compound, symmetry, functional, formation enthalpy [eV per atom]
Cu4Au4Ge, I4/mmm, r2SCAN, 0.1